With DFT-PBEsol, we obtain for In7Zn2 [P-31m] a volume of the conventional unit cell of 210.3 Å³, a number of atoms in the cell of 9 and a volume per atom of 23.37 Å³.
With DFT (r2SCAN), we obtain for Ir6Sn5B2 [P-62m] a unit cell volume of 214.5 Å³ and a number of formula units Z of 1.
With DFT (LDA), we obtain for HfRh2Cu [Fm-3m] a unit-cell volume (16 atoms) of 226.8 Å³.
Calculations on zinc gallium sulfide [Fd-3m] with DFT (r2SCAN) yield a unit cell volume of 1041 Å³ and a number of atoms in the cell of 56.
Calculations on TaSe [P-6m2] with DFT (r2SCAN) yield a conventional cell volume of 35.06 Å³ and a number of formula units Z of 1.
With r2SCAN+rVV10, we obtain for Ti2Se3S [Pm] a unit cell volume of 128.5 Å³ and a number of atoms in the cell of 6.
Calculations on In4PSb3 [Amm2] with DFT (r2SCAN) yield a volume of the conventional unit cell of 523.7 Å³, a number of formula units Z of 2 and a volume per atom of 32.73 Å³.
Calculations on Ta4C3O2 [R-3m] with r2SCAN+rVV10 yield a cell volume (hexagonal axes, 27 atoms) of 305.9 Å³ and a volume per atom of 11.33 Å³.
With DFT (r2SCAN), we obtain for WAlSi [I4mm] a unit cell volume (6 atoms) of 85.56 Å³.
Calculations on Ba3Er2P4S16 [Pbcn] with optB88-vdW yield a unit cell volume (Z = 4) of 2473 Å³.
Calculations on Fe2TeSeS2 [Pm] with DFT-PBEsol yield a volume of the unit cell of 95.39 Å³ and a number of atoms in the cell of 6.
Calculations on Mg2Au3Bi [P4/mmm] with DFT (r2SCAN) yield a cell volume V of 118.5 Å³ and a number of formula units Z of 1.
With r2SCAN+rVV10, we obtain for Sr4Au7 [R-3m] a unit cell volume (hexagonal axes) of 862.0 Å³, a number of atoms in the cell of 33 and a volume per atom of 26.12 Å³.
With hybrid DFT (HSE06), we obtain for rutile TiO2 [P42/mnm] a unit-cell volume (6 atoms) of 61.80 Å³.
Calculations on NaCl-type cadmium(II) telluride with DFT (r2SCAN) yield a conventional cell volume (8 atoms) of 225.8 Å³.
With hybrid DFT (HSE06), we obtain for Mg4ZnS5 [P3m1] a volume of the unit cell of 182.7 Å³ and a number of formula units Z of 1.